Calculated properties

Pb2GeSn (P-4m2) by LDA → cell volume V 128.7 Å³, number of atoms in the cell 4